Simulation summary

Within HSE12, tetragonal Zr$_4$GaSi (I422, No. 97) is found to have a unit cell volume of 237.9 Å³ and a number of atoms in the cell of 12.
Ne (Fm-3m) was studied in r2SCAN+D3(BJ) (remark: doubtful: two programs disagree under rVV10), where its unit cell volume (4 atoms) equals 69.10 Å³.